Task: estimate the DFT-r2SCAN result for SrGe4O9 in P321 (at 300 K).
Answer: median free path (heat carriers) 3.8 nm, median speed (heat carriers) 1.8 km/s and median lifetime (heat carriers) 2.3 ps

Task: estimate the DFT-r2SCAN result for CeZnPO in R-3m (at 300 K).
Answer: median free path (heat carriers) 67 nm, median speed (heat carriers) 2.7 km/s and median lifetime (heat carriers) 25 ps

Q: What does DFT-r2SCAN give for Zn2Si2SbAs3 in C2 (at 600 K)?
A: The median free path (heat carriers) is 99 nm, the median speed (heat carriers) is 2.7 km/s and the median lifetime (heat carriers) is 36 ps.

Task: estimate the r²SCAN+U result for CoSc2O4 in Fd-3m (at 600 K).
Answer: median free path (heat carriers) 46 nm, median speed (heat carriers) 3.9 km/s and median lifetime (heat carriers) 11 ps

Q: What does DFT-r2SCAN give for La$_2$ScTaO$_7$ in Imma (at 300 K)?
A: The median free path (heat carriers) is 6.8 nm, the median speed (heat carriers) is 2.6 km/s and the median lifetime (heat carriers) is 2.6 ps.

Q: What does r²SCAN+rVV10 give for Ba$_4$As$_2$S in I$\bar{4}$2d (at 600 K)?
A: The median free path (heat carriers) is 7.4 nm, the median speed (heat carriers) is 1.7 km/s and the median lifetime (heat carriers) is 3.9 ps.

Q: What does DFT-r2SCAN give for epsilon-NiIn in P6/mmm (at 600 K)?
A: The median free path (heat carriers) is 7.0 nm, the median speed (heat carriers) is 2.1 km/s and the median lifetime (heat carriers) is 3.5 ps.

Q: What does r²SCAN+rVV10 give for AuF2 in Cmce (at 300 K)?
A: The median free path (heat carriers) is 7.4 nm, the median speed (heat carriers) is 1.8 km/s and the median lifetime (heat carriers) is 4.3 ps.

Task: estimate the r²SCAN+rVV10 result for Ca$_2$Ga$_2$O$_2$Se$_3$ in P$\bar{3}$m1 (at 600 K).
Answer: median free path (heat carriers) 24 nm, median speed (heat carriers) 2.4 km/s and median lifetime (heat carriers) 9.7 ps

Task: estimate the DFT-r2SCAN result for ordered inverse spinel magnesium gallate in P4$_1$22 (at 600 K).
Answer: median free path (heat carriers) 98 nm, median speed (heat carriers) 4.5 km/s and median lifetime (heat carriers) 17 ps

Task: estimate the DFT-r2SCAN result for Co$_5$B$_{16}$ in Pmma (at 300 K).
Answer: median free path (heat carriers) 73 nm, median speed (heat carriers) 5.0 km/s and median lifetime (heat carriers) 14 ps

Task: estimate the r²SCAN+rVV10 result for BaCaMgSbAs in Cmc2$_1$ (at 600 K).
Answer: median free path (heat carriers) 14 nm, median speed (heat carriers) 2.1 km/s and median lifetime (heat carriers) 6.0 ps

Q: What does DFT-r2SCAN give for holmium oxyfluoride (HoOF) in R$\bar{3}$m (at 600 K)?
A: The median free path (heat carriers) is 9.2 nm, the median speed (heat carriers) is 2.8 km/s and the median lifetime (heat carriers) is 3.3 ps.

Q: What does DFT-r2SCAN give for orthorhombic distrontium silicide (at 300 K)?
A: The median free path (heat carriers) is 16 nm, the median speed (heat carriers) is 1.9 km/s and the median lifetime (heat carriers) is 7.8 ps.

Task: estimate the r²SCAN+U result for NiTi$_3$V$_2$(PO$_4$)$_6$ in R3 (at 600 K).
Answer: median free path (heat carriers) 24 nm, median speed (heat carriers) 4.0 km/s and median lifetime (heat carriers) 4.9 ps

Task: estimate the r²SCAN+U result for double perovskite Ca$_2$FeOsO$_6$ (at 600 K).
Answer: median free path (heat carriers) 15 nm, median speed (heat carriers) 3.3 km/s and median lifetime (heat carriers) 3.7 ps

Q: What does r²SCAN+U give for Ba$_2$Fe$_3$O$_8$ in P$\bar{1}$ (at 600 K)?
A: The median free path (heat carriers) is 10 nm, the median speed (heat carriers) is 2.6 km/s and the median lifetime (heat carriers) is 3.6 ps.

Task: estimate the DFT-r2SCAN result for La$_2$MnCuAs$_2$O$_2$ in P$\bar{4}$m2 (at 600 K).
Answer: median free path (heat carriers) 10 nm, median speed (heat carriers) 2.3 km/s and median lifetime (heat carriers) 5.0 ps

Task: estimate the DFT-r2SCAN result for Ca$_3$YAs$_3$ in P2$_1$3 (at 600 K).
Answer: median free path (heat carriers) 7.6 nm, median speed (heat carriers) 2.5 km/s and median lifetime (heat carriers) 2.8 ps

Q: What does r²SCAN+rVV10 give for TlErP$_2$Se$_6$ in P2$_1$ (at 300 K)?
A: The median free path (heat carriers) is 35 nm, the median speed (heat carriers) is 1.5 km/s and the median lifetime (heat carriers) is 19 ps.

Q: What does r²SCAN+U+rVV10 give for sodium hexachloromolybdate(III) (Na$_3$MoCl$_6$) in P$\bar{3}$1c (at 300 K)?
A: The median free path (heat carriers) is 16 nm, the median speed (heat carriers) is 1.6 km/s and the median lifetime (heat carriers) is 9.1 ps.

Task: estimate the DFT-r2SCAN result for Ba$_3$YPtRuO$_9$ in C2/m (at 300 K).
Answer: median free path (heat carriers) 14 nm, median speed (heat carriers) 2.4 km/s and median lifetime (heat carriers) 6.1 ps

Task: estimate the r²SCAN+rVV10 result for Ag2ZnGeTe4 in I-4 (at 300 K).
Answer: median free path (heat carriers) 42 nm, median speed (heat carriers) 1.6 km/s and median lifetime (heat carriers) 25 ps

Task: estimate the DFT-r2SCAN result for L21 Co$_2$FeAl (at 600 K).
Answer: median free path (heat carriers) 18 nm, median speed (heat carriers) 3.5 km/s and median lifetime (heat carriers) 5.4 ps